Calculated properties

Formula, Symmetry, Functional, Result
Al2Se5, C2/m, optB88-vdW, unit cell volume (14 atoms) 355.4 Å³; volume per atom 25.39 Å³
Cu2ZnSnSe2Te2, Fmm2, r²SCAN, volume of the unit cell 826.7 Å³; number of atoms in the cell 32
C6H6F4N2O3, P21, r2SCAN+rVV10, unit cell volume 402.8 Å³; number of formula units Z 2; volume per atom 9.590 Å³
α-quartz SiO2, -, PET-OMat-S+D3(BJ) (machine-learned potential), cell volume V (Z = 3) 113.8 Å³